Simulation summary

PBEsol gives MnPtBr6 (space group R-3, rhombohedral) (remark: not the ground state) an elastic stiffness c33 of 64.90 GPa, an elastic stiffness c44 of 23.74 GPa, a largest local magnetic moment (spin contribution) of 4.191 Bohr magnetons, a Hill-averaged Poisson ratio of 0.264, a v_L (polycrystal) of 3.033 km s⁻¹ and an aggregate shear-wave velocity V_S of 1.718 km s⁻¹.